crystal; symmetry; method; result
K4Pd2H6BrCl; Imm2; HSE; "unit cell volume 556.9 Å³; number of formula units Z 2"
Mg4BiSbAs2O12; Amm2; MACE-MPA-0 (machine-learned potential); "unit cell volume 543.5 Å³; number of atoms in the cell 40"
ordered Hf0.5Ti0.5O2; Pmc21; GGA-PBE; unit cell volume (12 atoms) 225.1 Å³
BaCaMgTe3; Cmcm; r²SCAN; "unit cell volume 839.5 Å³; number of atoms in the cell 24; volume per atom 34.98 Å³"
VNi; P2/m; SevenNet-l3i5 (machine-learned potential); "unit cell volume (6 atoms) 70.85 Å³; volume per atom 11.81 Å³"
TaMnZn; Ama2; GGA-PBEsol; "unit cell volume 323.3 Å³; number of atoms in the cell 24; volume per atom 13.47 Å³"
Ba2ZrTiO6; P4mm; rSCAN; "unit cell volume 139.1 Å³; number of atoms in the cell 10"
Sr3FeVReO9; P4mm; r²SCAN; "unit cell volume 178.9 Å³; number of formula units Z 1"
Li18Cd11In2Sn9S39; P1; r²SCAN; "unit cell volume 1828 Å³; number of atoms in the cell 79"
YLuPBiO8; I-4m2; r²SCAN; unit cell volume (24 atoms) 326.5 Å³
AlW; Cmmm; PW91; "unit cell volume 61.77 Å³; number of atoms in the cell 4"
Rb2PtTe; Cmcm; r²SCAN; "unit cell volume (Z = 4) 593.0 Å³; volume per atom 37.06 Å³"
Li4SiO4; Cmcm; LAK; "unit cell volume 324.7 Å³; number of atoms in the cell 36"
CdGeP2 chalcopyrite; -; r²SCAN; "unit cell volume (Z = 4) 359.3 Å³; volume per atom 22.46 Å³"
CsRbNi2Cl6; P-6m2; r²SCAN; "unit cell volume 259.5 Å³; number of formula units Z 1"
Zr4Nb4Ni; I4/mmm; r²SCAN; unit cell volume (18 atoms) 345.9 Å³
Hf2Se; P63/mmc; r²SCAN; unit cell volume (6 atoms) 125.3 Å³
Ca2ZnAs2; Cmc21; GGA-PBEsol; unit cell volume (20 atoms) 460.2 Å³
InAl4P2As3; Cm; GGA-PBEsol; "unit cell volume (20 atoms) 455.3 Å³; volume per atom 22.76 Å³"
C14 CaMg2; -; PBE+D3(BJ); "unit cell volume 328.3 Å³; number of atoms in the cell 12"
Mn3B4; Immm; revTPSS; unit cell volume (Z = 2) 109.1 Å³
CeCoSb2; P4/nmm; GGA-PBEsol; "unit cell volume (8 atoms) 174.5 Å³; volume per atom 21.82 Å³"
BaSr(O2)2; Cmmm; r2SCAN+rVV10; "unit cell volume 181.6 Å³; number of formula units Z 2"
BaCaGe; Pnma; r²SCAN; "unit cell volume 400.0 Å³; number of atoms in the cell 12; volume per atom 33.33 Å³"
PoS2; Fm-3m; r²SCAN; "unit cell volume (Z = 4) 293.5 Å³; volume per atom 24.46 Å³"
SnTiGe2Te2; P4mm; GGA-PBEsol; "unit cell volume 131.3 Å³; number of atoms in the cell 6; volume per atom 21.88 Å³"
WMo; Fd-3m; r2SCAN+SOC; "unit cell volume 252.4 Å³; number of formula units Z 8"
TiPdGe; P63/mmc; DFT-LDA; unit cell volume (Z = 2) 88.07 Å³
NbVC; Cmmm; GGA-PBEsol; "unit cell volume (12 atoms) 148.6 Å³; volume per atom 12.39 Å³"
Tl2MnCoI6; P-3m1; GGA-PBE; "unit cell volume 373.6 Å³; number of atoms in the cell 10"
AlGa3Sb3As; Amm2; GGA-PBE; "unit cell volume 456.1 Å³; number of formula units Z 2; volume per atom 28.50 Å³"
In2HfSiO7; Cm; r²SCAN; "unit cell volume 297.6 Å³; number of formula units Z 2"